Within Meep, on r2SCAN+U with the gap of HSE06, MgVO3 (space group Cmcm) is found to have a wire grid polarizer contrast ratio at 365 nm of 0.0 dB and a transmission of the wire grid at 365 nm of 96 %.